Simulation summary

Compound  Space group  Method  Result  measured
hexagonal V₄NiGaC₂  P-6m2  r2SCAN meta-GGA  E_hull 64 meV per atom; E_coh per atom 5.65 eV per atom; DOS(EF) 0.55 per eV per atom; band value of the electronic specific heat coefficient 10.40 mJ/(mol K²); volumetric mass density 6.57 g/cm3  -
La6PdZn5  Cmmm  r2SCAN meta-GGA  E_hull 18 meV per atom; E_coh per atom 3.32 eV per atom; DOS(EF) 0.91 per eV per atom; band value of the electronic specific heat coefficient 25.7 mJ/(mol K²); volumetric mass density 6.70 g/cm3  -
monoclinic Sc₅Te₈  C2/m  r2SCAN+rVV10  E_hull 29 meV per atom; E_coh per atom 4.52 eV per atom; DOS(EF) 0.28 per eV per atom; band value of the electronic specific heat coefficient 8.7 mJ/(mol K²); volumetric mass density 5.28 g/cm3; formation energy per atom including spin-orbit coupling -1.356 eV per atom  -
CeAmIn6  P4/mmm  r2SCAN meta-GGA  E_hull 0.0 meV per atom; E_coh per atom 3.09 eV per atom; DOS(EF) 0.51 per eV per atom; band value of the electronic specific heat coefficient 9.68 mJ/(mol K²); volumetric mass density 8.66 g/cm3  -
cubic Mg₃Ir₂Ga  Fd-3m  r2SCAN meta-GGA  E_hull 0.0 meV per atom; E_coh per atom 4.19 eV per atom; DOS(EF) 0.33 per eV per atom; band value of the electronic specific heat coefficient 4.74 mJ/(mol K²); volumetric mass density 8.68 g/cm3; formation energy per atom including spin-orbit coupling -0.469 eV per atom  -
hexagonal YHf  P-6m2  r2SCAN meta-GGA  E_hull 204 meV per atom; E_coh per atom 5.04 eV per atom; DOS(EF) 1.33 per eV per atom; band value of the electronic specific heat coefficient 6.28 mJ/(mol K²); volumetric mass density 8.32 g/cm3; formation energy per atom including spin-orbit coupling 0.202 eV per atom  -
tetragonal VSiAs  P4/nmm  r2SCAN meta-GGA  E_hull 16 meV per atom; E_coh per atom 4.53 eV per atom; DOS(EF) 0.16 per eV per atom; band value of the electronic specific heat coefficient 1.14 mJ/(mol K²); volumetric mass density 5.98 g/cm3  -
skutterudite EuOs₄Sb₁₂  -  r2SCAN+rVV10  E_hull 0.0 meV per atom; E_coh per atom 4.35 eV per atom; DOS(EF) 0.78 per eV per atom; band value of the electronic specific heat coefficient 31.1 mJ/(mol K²); volumetric mass density 9.69 g/cm3; formation energy per atom including spin-orbit coupling -0.206 eV per atom  Sommerfeld coefficient 135 mJ/(mol K²) (filled skutterudite)